Y$_4$N$_2$STe$_2$ (space group C2/m); DFT (PBEsol); volume of the unit cell: 419.5 Å³; number of formula units Z: 2; volume per atom: 23.30 Å³
alpha-cristobalite-like carbon dioxide; DFT (r2SCAN); unit cell volume: 89.91 Å³; number of formula units Z: 4
hcp Li (space group P63/mmc); DFT (r2SCAN); conventional cell volume (2 atoms): 42.07 Å³; volume per atom: 21.04 Å³
scandium nickel borocarbide (space group I4/mmm); DFT (r2SCAN); cell volume: 120.0 Å³; number of atoms in the cell: 12
NiCu$_3$ (space group Cmmm); MACE-MPA-0 (machine-learned potential); cell volume (8 atoms): 93.58 Å³
PuB12 (space group Fm-3m); DFT (PBEsol); volume of the unit cell (Z = 4): 408.0 Å³
Ca5ZnPb3 (space group P63/mcm); DFT (r2SCAN); unit cell volume (18 atoms): 534.4 Å³
Tl2CdSe2 (space group Ibam); r2SCAN+rVV10; volume of the conventional unit cell (Z = 4): 606.2 Å³
vanadium(IV) selenide (space group R3m); rVV10; cell volume V (hexagonal axes, 9 atoms): 188.5 Å³
α-magnesium dichloride (space group R$\bar{3}$m); PBE+D3; cell volume (hexagonal axes): 204.5 Å³; number of atoms in the cell: 9
MgBe2P2 (space group P-3m1); DFT (PBEsol); cell volume V: 70.37 Å³; number of formula units Z: 1; volume per atom: 14.07 Å³
O3-sodium cobalt oxide; DFT (PBEsol); volume of the conventional unit cell (hexagonal axes, Z = 3): 111.3 Å³
InB$_3$N$_3$As (space group R3m); DFT (PBEsol); unit cell volume (hexagonal axes, 24 atoms): 241.1 Å³
SrCa$_2$Al (space group P4/mmm); DFT (r2SCAN); unit cell volume: 148.0 Å³; number of atoms in the cell: 4
Th2N2Te (space group I4/mmm); r2SCAN+rVV10; unit cell volume (10 atoms): 218.6 Å³; volume per atom: 21.86 Å³
RuCuAl$_2$ (space group P4/mmm); SevenNet-l3i5 (machine-learned potential); cell volume (4 atoms): 54.60 Å³
KF (space group Fm-3m); DFT (r2SCAN); cell volume (Z = 4): 150.4 Å³
Na$_3$H$_6$VO$_7$ (space group R3); DFT (PBE); volume of the unit cell (hexagonal axes): 501.5 Å³; number of atoms in the cell: 51
ordered CsNa$_{0.5}$Li$_{0.5}$Te (space group P$\bar{4}$m2); PBEsol+D3(BJ); cell volume V: 205.8 Å³; number of atoms in the cell: 6; volume per atom: 34.30 Å³
ordered Mg$_{0.875}$Zn$_{0.125}$ (space group P$\bar{6}$m2); BEEF-vdW; unit-cell volume: 173.8 Å³; number of atoms in the cell: 8
Zn$_2$NBr (space group Pna2$_1$); DFT (r2SCAN); unit-cell volume (Z = 4): 288.6 Å³; volume per atom: 18.04 Å³
Ba$_6$Mg$_2$In (space group Fmmm); DFT (r2SCAN); cell volume V (Z = 4): 1782 Å³
CuTlSe2 (space group I-42d); PET-OMAD-S (machine-learned potential); unit cell volume (Z = 4): 401.4 Å³
Pb$_3$Sn$_2$SeTe$_4$ (space group Cm); DFT (r2SCAN); volume of the conventional unit cell: 654.5 Å³; number of formula units Z: 2
Mg$_3$Se$_2$S (space group P$\bar{3}$m1); r2SCAN+rVV10; unit cell volume (Z = 1): 116.0 Å³
germanium monotelluride (space group Pmn2$_1$); DFT (LDA) (remark: doubtful); unit-cell volume (4 atoms): 102.3 Å³; volume per atom: 25.57 Å³
Ti$_2$V$_3$MoN$_6$ (space group P3m1); DFT (PBE); unit cell volume: 110.8 Å³; number of formula units Z: 1
AgCuIn2Se4 (space group I-4); MACE-MPA-0+D3(BJ) (machine-learned potential); unit cell volume: 416.7 Å³; number of formula units Z: 2
cesium tin tribromide (space group I4/mcm); DFT (r2SCAN); cell volume V (Z = 4): 783.8 Å³; volume per atom: 39.19 Å³
Ge6SnSi3C6 (space group Pm); PET-OMat-S (machine-learned potential); cell volume V: 230.0 Å³; number of atoms in the cell: 16
In$_2$GaAlAs$_4$ (space group Pmm2); DFT (PBE); conventional cell volume: 211.4 Å³; number of formula units Z: 1
Ga4SbAs3 (space group Cm); hybrid DFT (HSE06); volume of the conventional unit cell: 390.3 Å³; number of formula units Z: 2